Task: estimate the GGA-PBEsol result for Sc$_4$P$_2$SbAsO$_{16}$ (space group Immm, no. 71).
Answer: cell volume 497.4 Å³ and number of formula units Z 2

Q: What does GGA-PBEsol give for RuBiO$_4$ (space group Cmcm, no. 63) (remark: doubtful)?
A: The cell volume is 309.0 Å³ and the number of atoms in the cell is 24.

Task: estimate the r²SCAN result for CoRh (space group P-6m2, no. 187).
Answer: unit cell volume 25.18 Å³ and number of atoms in the cell 2

Q: What does MACE-MPA-0 (machine-learned potential) give for SrZn$_4$Ge$_3$ (space group P4/mmm, no. 123)?
A: The unit cell volume is 159.4 Å³ and the number of atoms in the cell is 8.

Task: estimate the SevenNet-0 (machine-learned potential) result for Ca$_3$Ag$_3$AsP$_2$ (space group P-6, no. 174).
Answer: volume of the conventional unit cell 186.7 Å³ and number of formula units Z 1

Task: estimate the GGA-PBEsol result for BaScAl (space group I4/mmm, no. 139).
Answer: unit cell volume 373.4 Å³ and number of atoms in the cell 12

Q: What does rev-vdW-DF2 give for RhB (rhodium monoboride) (space group I4$_1$md, no. 109)?
A: The cell volume (8 atoms) is 83.04 Å³.

Q: What does r²SCAN give for AgBe₂AlS₄ (space group R3m, rhombohedral)?
A: The unit cell volume (hexagonal axes) is 392.9 Å³, the number of atoms in the cell is 24 and the volume per atom is 16.37 Å³.

Task: estimate the PET-OMAD-S (machine-learned potential) result for ZnGeN$_2$ (zinc germanium nitride) (space group R3m, no. 160).
Answer: cell volume V (hexagonal axes) 138.0 Å³ and number of formula units Z 3

Q: What does r²SCAN+rVV10 give for ordered K$_{0.5}$Li$_{0.5}$AlSb (space group P-6m2, no. 187)?
A: The cell volume is 164.5 Å³, the number of atoms in the cell is 6 and the volume per atom is 27.41 Å³.

Task: estimate the GGA-PBEsol result for Mn3FePt4Ni5 (space group Cm) (remark: not the ground state).
Answer: unit cell volume (26 atoms) 325.9 Å³ and volume per atom 12.54 Å³

Q: What does rSCAN give for LiAgTe (space group Cmme)?
A: The volume of the unit cell is 325.2 Å³ and the number of formula units Z is 4.